Mg substituting for Ag in MoPd9Ag2 (P4/mmm) (1 in 4) was studied in r2SCAN, where its density of states within about 0.4 eV of the Fermi level equals 0.884 states/eV per atom. AgCuZnGeTe<sub>4</sub> (I-4) was studied in r2SCAN, where its lattice constant a equals 6.132 Å and its lattice constant c equals 12.28 Å.